| crystal | symmetry | theory | no(589 nm) | refractive index n in the crystallographic c direction at λ = 589 nm |
|---|---|---|---|---|
| Ag2CdSiS4 | I-42m | r²SCAN shifted to the HSE06 gap | 2.52 | 2.54 |